Calculated properties

With r2SCAN+SOC, we obtain for CuGa3As2Te2 (P-4m2) (remark: The undoped crystal's own electrons and holes change the coefficient by 10 μV/K or more up to 10¹⁹ per cm³ at 600 K and up to 10¹⁹ at 900 K, and the second set's often at heavier doping and lower temperature too. Those values, of which some even have their sign reversed, hang on the gap, and on giving electrons and holes the same relaxation time. r2SCAN usually makes a gap too narrow. HSE06 gives these bands a gap of 0.80 eV) a thermoelectric power of the undoped crystal at 300 K with density-of-states scattering of -470 μV K⁻¹, a thermoelectric power of the undoped crystal at 600 K with density-of-states scattering of -245 μV K⁻¹ and a thermoelectric power of the undoped crystal at 900 K with density-of-states scattering of -182 μV K⁻¹. Calculations on chalcopyrite CdGeP2 with r2SCAN+SOC yield a thermoelectric power of the undoped crystal at 900 K with density-of-states scattering of -670 μV K⁻¹. Calculations on GaAgLa2S5 (Cmc21) with r2SCAN+SOC (remark: The undoped crystal's own electrons and holes change the coefficient by 10 μV/K or more up to 10¹⁸ per cm³ at 900 K, and the second set's often at heavier doping and lower temperature too. Those values hang on the gap, and on giving electrons and holes the same relaxation time. r2SCAN usually makes a gap too narrow. HSE06 gives these bands a gap of 2.11 eV) yield a thermoelectric power of the undoped crystal at 900 K with density-of-states scattering of -857 μV K⁻¹. Calculations on Rh3TmC (Pm-3m) with r2SCAN+SOC (remark: The undoped crystal's own electrons and holes change the coefficient by 10 μV/K or more up to 10²⁰ per cm³ at 300 K, up to 10²¹ at 600 K and up to 10²¹ at 900 K, and the second set's often at heavier doping and lower temperature too. Those values, of which some even have their sign reversed, hang on the overlap, and on giving electrons and holes the same relaxation time. r2SCAN can close a real gap. In the DFT code and without spin-orbit coupling, HSE06 gives these bands no gap) yield a thermoelectric power of the undoped crystal at 300 K with density-of-states scattering of 20 μV K⁻¹, a thermoelectric power of the undoped crystal at 600 K with density-of-states scattering of 36 μV K⁻¹ and a thermoelectric power of the undoped crystal at 900 K with density-of-states scattering of 25 μV K⁻¹. Calculations on MgCaSrAsP (Cmc21) with r2SCAN+SOC yield a thermoelectric power of the undoped crystal at 900 K with density-of-states scattering of -645 μV K⁻¹. Calculations on Ga2BaTe4 (Cccm) with r2SCAN+SOC (remark: The undoped crystal's own electrons and holes change the coefficient by 10 μV/K or more up to 10¹⁸ per cm³ at 600 K and up to 10¹⁹ at 900 K, and the second set's often at heavier doping and lower temperature too. Those values, of which some even have their sign reversed, hang on the gap, and on giving electrons and holes the same relaxation time. r2SCAN usually makes a gap too narrow. HSE06 gives these bands a gap of 0.95 eV) yield a thermoelectric power of the undoped crystal at 300 K with density-of-states scattering of -1013 μV K⁻¹, a thermoelectric power of the undoped crystal at 600 K with density-of-states scattering of -532 μV K⁻¹ and a thermoelectric power of the undoped crystal at 900 K with density-of-states scattering of -368 μV K⁻¹. Calculations on ZrGeTe (P4/nmm) with HSE06+SOC yield a thermoelectric power of the undoped crystal at 900 K with density-of-states scattering of 17 μV K⁻¹. Calculations on ScAsS3 (Pnma) with HSE06+SOC yield a thermoelectric power of the undoped crystal at 900 K with density-of-states scattering of -821 μV K⁻¹. With r2SCAN+SOC, we obtain for BiGa4As3 (Amm2) (remark: The undoped crystal's own electrons and holes change the coefficient by 10 μV/K or more up to 10¹⁹ per cm³ at 300 K, up to 10²⁰ at 600 K and up to 10²⁰ at 900 K, and the second set's often at heavier doping and lower temperature too. Those values, of which some even have their sign reversed, hang on the overlap, and on giving electrons and holes the same relaxation time. r2SCAN can close a real gap. HSE06 gives these bands a gap of 0.04 eV) a thermoelectric power of the undoped crystal at 300 K with density-of-states scattering of -42 μV K⁻¹, a thermoelectric power of the undoped crystal at 600 K with density-of-states scattering of -35 μV K⁻¹ and a thermoelectric power of the undoped crystal at 900 K with density-of-states scattering of -39 μV K⁻¹. With HSE06+SOC, we obtain for Cd2TeS (I-42d) a thermoelectric power of the undoped crystal at 900 K with density-of-states scattering of -851 μV K⁻¹. Calculations on epsilon-In2S3 with HSE06+SOC yield a thermoelectric power of the undoped crystal at 900 K with density-of-states scattering of -706 μV K⁻¹. With HSE06+SOC, we obtain for Ag4SiO4 (P42/n) a thermoelectric power of the undoped crystal at 900 K with density-of-states scattering of -870 μV K⁻¹. With r2SCAN+SOC, we obtain for AlMgY (P-62m) (remark: The undoped crystal's own electrons and holes change the coefficient by 10 μV/K or more up to 10²¹ per cm³ at 300 K, up to 10²¹ at 600 K and up to 10²¹ at 900 K, and the second set's often at heavier doping and lower temperature too. Those values, of which some even have their sign reversed, hang on the overlap, and on giving electrons and holes the same relaxation time. r2SCAN can close a real gap. HSE06 gives these bands no gap) a thermoelectric power of the undoped crystal at 300 K with density-of-states scattering of 13 μV K⁻¹, a thermoelectric power of the undoped crystal at 600 K with density-of-states scattering of 12 μV K⁻¹ and a thermoelectric power of the undoped crystal at 900 K with density-of-states scattering of 6 μV K⁻¹. Calculations on Cs2S3 (Cmc21) with r2SCAN+SOC (remark: The undoped crystal's own electrons and holes change the coefficient by 10 μV/K or more up to 10¹⁸ per cm³ at 900 K, and the second set's often at heavier doping and lower temperature too. Those values hang on the gap, and on giving electrons and holes the same relaxation time. r2SCAN usually makes a gap too narrow. HSE06 gives these bands a gap of 2.41 eV; The holes are so heavy that they may hop rather than move in bands, which the calculation assumes) yield a thermoelectric power of the undoped crystal at 900 K with density-of-states scattering of -934 μV K⁻¹. Calculations on Cu2O (Cmcm) with r2SCAN+SOC (remark: The undoped crystal's own electrons and holes change the coefficient by 10 μV/K or more up to 10¹⁸ per cm³ at 600 K and up to 10¹⁹ at 900 K, and the second set's often at heavier doping and lower temperature too. Those values, of which some even have their sign reversed, hang on the gap, and on giving electrons and holes the same relaxation time. r2SCAN usually makes a gap too narrow. HSE06 gives these bands a gap of 1.89 eV) yield a thermoelectric power of the undoped crystal at 600 K with density-of-states scattering of -521 μV K⁻¹ and a thermoelectric power of the undoped crystal at 900 K with density-of-states scattering of -401 μV K⁻¹.